Computed values

We ran GGA-PBEsol on monoclinic Co3Mn3O4S2 in C2/m, monoclinic (remark: doubtful: the cell and its end members may not have kept one structure) and found that its E_mix (ref. MnCoS2 and MnCoO2, both P-3m1) is 43.62 meV/atom.